Simulation summary

## ordered LuSc₃Sb₀.₅As₃.₅ (Imm2), uniaxial [010] strain of -2%
r²SCAN results
longest distance from Sb to its first shell of neighbours: 2.916 Å
mean transverse strain: 0.311 %